Simulation summary

BaPt₅Ge₂ (space group Immm, orthorhombic)
functional: r2SCAN
elastic stiffness constant C11: 194 GPa
elastic stiffness constant C12: 108 GPa
elastic stiffness constant C13: 108 GPa
elastic stiffness constant C22: 307 GPa
elastic stiffness constant C23: 93.1 GPa
elastic stiffness constant C33: 200 GPa

Sr₂BiRhO₆ (space group C2/m, monoclinic)
functional: r2SCAN
elastic stiffness constant C11: 219 GPa
elastic stiffness constant C12: 84.6 GPa
elastic stiffness constant C13: 125 GPa
elastic stiffness constant C22: 215 GPa
elastic stiffness constant C23: 94.8 GPa
elastic stiffness constant C33: 221 GPa

CaZnGa3 (space group I4mm)
functional: r2SCAN
elastic stiffness constant C11: 109 GPa
elastic stiffness constant C12: 38.0 GPa
elastic stiffness constant C13: 33.7 GPa
elastic stiffness constant C33: 151 GPa
elastic stiffness constant C44: 41.4 GPa
elastic stiffness constant C66: 38.3 GPa

MoCrAs₄ (space group Cm, monoclinic)
functional: r2SCAN
elastic stiffness constant C44: 94.5 GPa
elastic stiffness constant C55: 86.3 GPa
elastic stiffness constant C66: 74.6 GPa
elastic stiffness constant C15: 1.7 GPa
elastic stiffness constant C25: 13.2 GPa
elastic stiffness constant C35: -3.1 GPa

Zr5Pb3S (space group P63/mcm)
functional: r2SCAN
elastic stiffness constant C11: 213 GPa
elastic stiffness constant C12: 82.5 GPa
elastic stiffness constant C13: 61.9 GPa
elastic stiffness constant C33: 190 GPa
elastic stiffness constant C44: 60.3 GPa

PrCuCd (space group P6̄2m, hexagonal)
functional: r2SCAN
elastic stiffness constant C11: 92.9 GPa
elastic stiffness constant C12: 48.4 GPa
elastic stiffness constant C13: 61.6 GPa
elastic stiffness constant C33: 83.1 GPa
elastic stiffness constant C44: 32.5 GPa

CoMoO3(SeO3)·H2O (space group P-1)
functional: r²SCAN+U
elastic stiffness constant C45: -14.1 GPa
elastic stiffness constant C46: 1.3 GPa
elastic stiffness constant C56: 0.2 GPa

LaSc₂MgPt₂ (space group P3̄m1, trigonal)
functional: r2SCAN
elastic stiffness constant C11: 124 GPa
elastic stiffness constant C12: 87.7 GPa
elastic stiffness constant C13: 44.7 GPa
elastic stiffness constant C33: 97.2 GPa
elastic stiffness constant C44: 24.9 GPa
elastic stiffness constant C14: -6.4 GPa

Ba2HfZrN4 (space group P4mm)
functional: r2SCAN
elastic stiffness constant C11: 168 GPa
elastic stiffness constant C12: 121 GPa
elastic stiffness constant C13: 73.5 GPa
elastic stiffness constant C33: 137 GPa
elastic stiffness constant C44: 36.0 GPa
elastic stiffness constant C66: 106 GPa

Sc₅SiTe₅ (space group C2/m, monoclinic)
functional: r²SCAN+rVV10
elastic stiffness constant C46: 0.3 GPa

Na₄WO₅ (space group P1̄, triclinic)
functional: r2SCAN
elastic stiffness constant C44: 45.6 GPa
elastic stiffness constant C55: 45.0 GPa
elastic stiffness constant C66: 38.8 GPa
elastic stiffness constant C14: -0.6 GPa
elastic stiffness constant C15: -1.3 GPa
elastic stiffness constant C16: -0.7 GPa

6H-cadmium diiodide (space group P3m1, trigonal)
functional: r²SCAN+rVV10
elastic stiffness constant C11: 45.3 GPa
elastic stiffness constant C12: 17.4 GPa
elastic stiffness constant C13: 8.5 GPa
elastic stiffness constant C33: 22.5 GPa
elastic stiffness constant C44: 5.7 GPa
elastic stiffness constant C14: 0.3 GPa